Formula & Symmetry & Method & Result \\
\hline
Pt2Cu3 & C2/m & r2SCAN & electron-phonon resistivity at 300 K 7 μΩ·cm \\
CaCo3V4O12 & P1 & r2SCAN+U & specific heat at constant volume at 298 K 0.627 J g⁻¹ K⁻¹ \\
Sc2MoO6 & P321 & r2SCAN & calculated density 4.47 g/cc; E_compound − E_competing phases 34 meV/atom; energy of cohesion 6.49 eV per atom \\
BaHfSeS2 & P4/mmm & HSE06 & theoretical E_gap 1.3 eV \\